With r²SCAN+rVV10, we obtain for a RuAl(110) coating on HfC(001) a work of separation of 2.98 J/m², a work of adhesion (at most twice the metal's surface energy) of 2.98 J/m², a contact angle of 84 degrees and a spacing of 1.71 Å.
Calculations on a cubic BaTe(100)/rock-salt TbN(100) junction with r²SCAN+rVV10 yield a work of separation of 0.495 J/m², a shortest distance across of 3.32 Å and an interface dipole of -0.00252 eV.
With r²SCAN+rVV10, we obtain for Fm-3m SnTe(110) on F-43m CdTe(110) a work of separation of 0.58 J/m², a shortest distance across of 2.89 Å and an interface dipole of -0.18 eV.
Calculations on an aragonite-type LaBO3(101)/sillenite Bi12SiO20(100) junction with r²SCAN+rVV10 yield a work of separation of 0.936 J/m², a shortest distance across of 2.18 Å and an interface dipole of -0.561 eV.